crystal; symmetry; functional; electron mass (at 4° from a) [m_e]; electron mass (along b) [m_e]; electron mass (at 4° from the normal to the ab plane) [m_e]
RbLiHgF4; P21/m, monoclinic; r²SCAN; 0.61; 0.62; 0.92